## CoNi2Pt (P4/mmm, no. 123)
r2SCAN meta-GGA results
DOS(EF) (with SOC): 0.90 per eV per atom
cohesive energy with SOC: 4.81 eV/atom

## HfFeB2 (Pnma, no. 62)
r2SCAN meta-GGA results
DOS(EF) (with SOC): 0.29 per eV per atom
cohesive energy with SOC: 6.40 eV/atom

## HfRh4Zn2In (P4/mmm, no. 123)
r2SCAN meta-GGA results
DOS(EF) (with SOC): 0.18 per eV per atom

## Zr6Pt2C (P21/c, no. 14)
r2SCAN meta-GGA results
DOS(EF) (with SOC): 0.61 per eV per atom
cohesive energy with SOC: 6.46 eV/atom

## Ta4VTe4 (Pbam)
r2SCAN+rVV10 results
DOS(EF) (with SOC): 0.28 per eV per atom

## NbWIr2 (Pmmm, no. 47)
r2SCAN meta-GGA results
DOS(EF) (with SOC): 0.66 per eV per atom
cohesive energy with SOC: 7.11 eV/atom

## Pt5AgP2 (Immm, no. 71)
r2SCAN meta-GGA results
DOS(EF) (with SOC): 0.52 per eV per atom

## HfAgGe2 (P4/nmm, no. 129)
r2SCAN meta-GGA results
DOS(EF) (with SOC): 0.37 per eV per atom

## Ba5S4I (C2/m, no. 12)
r2SCAN+rVV10 results
DOS(EF) (with SOC): 0.26 per eV per atom

## Sr2MgPt3As4 (P-4m2, no. 115)
r2SCAN meta-GGA results
DOS(EF) (with SOC): 0.26 per eV per atom

## Pd5AuSn4 (Immm)
r2SCAN meta-GGA results
DOS(EF) (with SOC): 0.37 per eV per atom

## Rb3U2HfTe6 (C2/m, no. 12)
r2SCAN+rVV10 results
DOS(EF) (with SOC): 0.30 per eV per atom